Sr2NdBiO6 (P21/c) was studied in HSE06 (remark: 4f levels left out), where its computed minimum direct energy gap equals 3.89 eV, its computed SOC-corrected band gap equals 3.58 eV and its computed Eg^dir (with SOC) equals 3.91 eV.
Within r2SCAN, K2CdF4 (Pbam) is found to have a computed minimum direct energy gap of 5.00 eV.
Fe₄B₆O₁₃ (Cc, No. 9) was studied in r2SCAN+U, where its computed minimum direct energy gap equals 2.25 eV.
TlCr₄VS₈ (Cm, No. 8) was studied in HSE06, where its computed minimum direct energy gap equals 2.02 eV and its computed SOC-corrected band gap equals 2.00 eV.
Within HSE06, Ba₅Nd₃F₁₉ (R3m, No. 160) (remark: 4f levels left out) is found to have a computed minimum direct energy gap of 8.93 eV and a computed SOC-corrected band gap of 8.92 eV.
Within r2SCAN+rVV10, C22H24CdCl2N8O2S2 (P-1) is found to have a computed minimum direct energy gap of 3.45 eV.
Within HSE06, Ba₃LaInW₂O₁₂ (R3m, No. 160) is found to have a computed minimum direct energy gap of 4.52 eV, a computed SOC-corrected band gap of 4.44 eV and a computed Eg^dir (with SOC) of 4.48 eV.
Within r2SCAN, Ba₂YbBiO₆ (R3̄, No. 148) is found to have a computed minimum direct energy gap of 0.86 eV and a computed SOC-corrected band gap of 0.66 eV.
AgTa₃O₈ (P2₁/c, No. 14) was studied in HSE06, where its computed minimum direct energy gap equals 3.88 eV, its computed SOC-corrected band gap equals 3.71 eV and its computed Eg^dir (with SOC) equals 3.79 eV.
Cu₂ZnGeTe₂S₂ (C2, No. 5) was studied in HSE06+D3, where its computed minimum direct energy gap equals 1.26 eV, its computed SOC-corrected band gap equals 1.17 eV, its theoretical density equals 5.58 g/cm³ and its decomposition energy ΔEd (compound minus competing phases) equals 40 meV atom⁻¹.
Within r2SCAN, Li₇NbO₆ (R3, No. 146) is found to have a computed minimum direct energy gap of 4.50 eV.
Cd(BF₄)₂ (C2/c, No. 15) was studied in r2SCAN, where its computed minimum direct energy gap equals 6.72 eV.
Na₃Mg₂US₆ (C2/m, No. 12) was studied in HSE06, where its computed minimum direct energy gap equals 2.98 eV.
Tl₂YNpSe₄ (P2/m, No. 10) was studied in HSE06, where its computed minimum direct energy gap equals 1.84 eV.
linarite (PbCu(SO₄)(OH)₂) was studied in HSE06, where its computed minimum direct energy gap equals 5.01 eV and its computed SOC-corrected band gap equals 3.84 eV.
Within HSE06, SrO (P63/mmc) is found to have a computed minimum direct energy gap of 4.00 eV. In experiments on SrO (phase not stated), the smallest direct gap is 5.79 eV (2 K, at X).
spinel tricobalt tetrasulfide was studied in B3LYP, where its computed minimum direct energy gap equals 2.54 eV.
Within GW (G0W0@r2SCAN), ordered Ga₀.₅Al₀.₅N (P3m1, No. 156) is found to have a computed minimum direct energy gap of 4.70 eV, a renormalisation factor Z at the valence-band maximum of 0.79, a quasiparticle weight at the conduction band minimum of 0.83, a computed SOC-corrected band gap of 4.69 eV and a computed Eg^dir (with SOC) of 4.69 eV.
LiTlO₂ (I4₁/amd, No. 141) was studied in HSE06, where its computed minimum direct energy gap equals 2.52 eV, its computed SOC-corrected band gap equals 1.22 eV and its computed Eg^dir (with SOC) equals 2.51 eV.
cesium superoxide (C2/m, No. 12) was studied in r2SCAN, where its computed minimum direct energy gap equals 0.75 eV.
Within r2SCAN+rVV10, AgIn₂Po₃I (Cm, No. 8) is found to have a computed minimum direct energy gap of 0.26 eV and a computed SOC-corrected band gap of 0.00 eV.
Within HSE06, SrCa2Ti2O7 (Cmc21) is found to have a computed minimum direct energy gap of 3.74 eV and a computed SOC-corrected band gap of 3.68 eV.
Within r2SCAN+rVV10, ordered Cs₁.₅K₀.₅Se (P4̄m2, No. 115) is found to have a computed minimum direct energy gap of 2.09 eV.
Within HSE06, RaYbSi₄N₇ (P6₃mc, No. 186) is found to have a computed minimum direct energy gap of 3.56 eV.